Simulation summary

According to DFT (r2SCAN), Tb2Cu2In (P4/mbm) has a width of hyperbolic range of 0.00 eV and a mean interband ε2 from 800 to 2500 nm of 33.

According to r2SCAN+rVV10 with HSE06 band edges, a cadmium vacancy in ordered CdTe0.25Se0.5S0.25 (I-42m) (Δμ at the growth limit of lowest defect ΔHf) has a formation energy with Fermi level in mid gap of 1.94 eV.

At the r2SCAN+rVV10 level, KGdGeS4 (P2_1) shows a distance to the next valence band of its spin of 0.10 eV.

According to DFT (r2SCAN), Cs3AuGe4 (100) (Pmmn) (17.8 Å thin film) has a surface energy of 0.30 J/m2.

According to r2SCAN with HSE06 band edges, a nitrogen substitutional on bismuth in Ti2Ni2AlBi (I-42d) (Δμ at the growth limit of lowest defect ΔHf) has a formation energy with Fermi level in mid gap of 6.38 eV.

At the HSE06+SOC level, electrons in HgCd2O3 (Imm2) shows a highest power factor over relaxation time (600 K) of 2.8 ×10¹⁰ W/(m K² s) and a highest power factor over relaxation time (900 K) of 5.8 ×10¹⁰ W/(m K² s).

At the r2SCAN+rVV10 shifted to the HSE06 gap level, C15H13BrO5S (P-1) shows a refractive index at long wavelengths of 1.79, an electronic permittivity of 3.21, a refractive index at 589 nm of 1.85, a birefringence at long wavelengths of 0.306, a birefringence at 589 nm of 0.348 and a Abbe number of 19.

At the DD-RSH-CAM level, a zinc self-interstitial in ZnSnF6 (R-3) (remark: further charges may be stable) shows a transition level above valence band (+2/0) of 8.18 eV and a transition level below conduction band (+2/0) of 2.57 eV.

At the DFT (r2SCAN) level, Sc2Te (001) (Pnma) (terminated by Te (out of ScTe), with Sc (out of ScTe), Sc, Sc, Sc, Te, Sc, Te, 2 Sc, Te, Sc, Te, Sc, Sc, Sc, ScTe, ScTe and Sc beneath) shows a surface energy of 1.05 J/m2.

According to HSE06+SOC, In6S7 (P21/m) has a undoped Seebeck coefficient with scattering by density of states (600 K) of -21 μV/K and a undoped Seebeck coefficient with scattering by density of states (900 K) of 23 μV/K.

According to DFT (r2SCAN), Tl2Pt3SnS6 (P-3m1) has an electron mass (in the ab plane) of 0.35 m_e and an electron mass (along c) of 0.63 m_e.

According to DFT (r2SCAN), Ca6Sn2NF (Fm-3m) has a shear modulus of 42.8 GPa, a Young's modulus of 100 GPa, a Poisson ratio of 0.17, a density of 3.63 g/cm³, a hydrostatic bulk modulus of 50.5 GPa and a universal anisotropy index of 0.04.

At the r2SCAN+SOC level, electrons in CdC6O4Cl2·3H2O (C2/c) (remark: The undoped crystal's own electrons and holes change the coefficient by 10 μV/K or more up to 10¹⁸ per cm³ at 900 K, and the second set's often at heavier doping and lower temperature too. Those values hang on the gap, and on giving electrons and holes the same relaxation time. r2SCAN usually makes a gap too narrow. HSE06 gives these bands a gap of 2.11 eV; The electrons are so heavy that they may hop rather than move in bands, which the calculation assumes) shows a Seebeck coefficient at 900 K (doping 1e+18 per cm³) of -556 μV/K, a Seebeck coefficient at 900 K (doping 1e+19 per cm³) of -546 μV/K, a Seebeck coefficient at 900 K (doping 1e+20 per cm³) of -350 μV/K and a Seebeck coefficient at 900 K (doping 1e+21 per cm³) of -144 μV/K.

According to DFT (r2SCAN), La2WN3 (Immm) has a permittivity at 633 nm (ε1) of 2.3 and a permittivity at 633 nm (ε2) of 12.

According to r2SCAN+rVV10, NbAs(001)/ZrGe(010), coincidence cell 4 has a shortest distance across of 2.56 Å and a contact potential of 0.871 eV.

According to DFT (r2SCAN), SrPtAsO6 (P312) has a states at the Fermi level per eV per atom of its element (Sr 4d) of 0.024, a states at the Fermi level per eV per atom of its element (Pt 5d) of 1.05, a states at the Fermi level per eV per atom of its element (As 4s) of 0.008, a states at the Fermi level per eV per atom of its element (As 4p) of 0.020 and a states at the Fermi level per eV per atom of its element (O 2p) of 0.33.

According to r2SCAN+rVV10, C8H10FeN4O6S2 (P-1) has a shear modulus of 14.1 GPa, a Young's modulus of 37.1 GPa, a Poisson ratio of 0.31, a density of 2.08 g/cm³, a hydrostatic bulk modulus of 28.9 GPa and a universal anisotropy index of 5.6.

According to DFT (r2SCAN), LaGaIrO6 (P-31c) has a gap slope with pressure of -3.7 meV/GPa, a calculated gap slope with log volume of 0.53 eV, a calculated least direct gap slope with log volume of 0.24 eV, a log moment slope with log volume of 0.08 and a hydrostatic bulk modulus of 142 GPa.

According to DFT (r2SCAN), Mg4Pt5In (P4/mmm) has a plasma frequency of 6.45 eV, a rms Fermi velocity of 10.2 ×10⁵ m/s, a resistivity times mean free path of 13.4 ×10⁻¹⁶ Ω m², a lowest plasma frequency of 6.10 eV, a highest plasma frequency of 7.09 eV and a resistivity times mean free path along best axis of 11.6 ×10⁻¹⁶ Ω m².

At the r2SCAN shifted to the HSE06 gap+SOC level, NaLuTe2 (P-3m1) shows a calculated onset above band gap of 1.06 eV, an onset of direct absorption at 10 per μm of 2.86 eV, a direct absorption at 589 nm of 0.00 per μm and an efficiency of an ideal solar cell 0.5 μm thick by direct absorption of 5.6 %.

At the r2SCAN+rVV10 level, Fr2ReCl6 (Fm-3m) shows a distance to the next valence band of its spin of 0.00 eV.

At the r2SCAN+rVV10 level, CuSn2As3 (Cc) (T = 600 K) shows a frequency below which heat is carried in 100 nm grains (50%) of 48 cm-1 and a frequency below which heat is carried in 100 nm grains (90%) of 102 cm-1.

According to DFT (r2SCAN), RhPt4 (I4/m) has a states at the Fermi level of 1.26 per eV per atom.

According to r2SCAN+rVV10, GaTeH (P-1) has a lowest optical phonon at the zone centre (negative if imaginary) of 43.31 cm⁻¹.